* Ba1 O2 Pd1 (space group Cmcm), T = 300 K: DFT-r2SCAN phonon frequency at 50% of cumulative κ_lat (grain size 100 nm) 88 cm⁻¹, phonon frequency at 90% of cumulative κ_lat (grain size 100 nm) 227 cm⁻¹
* Hf2 N2 Se1 (space group P63/mmc): RPA@r2SCAN heat of formation -1.8 eV per atom
* La1 Ni2 O4 (space group C2/c): r2SCAN+U magnetization 0.42 T
* B1 P1 Si2 (space group I-42d): optB88-vdW (remark: doubtful: it includes the strain energy of another functional's geometry) heat of formation -0.2 eV per atom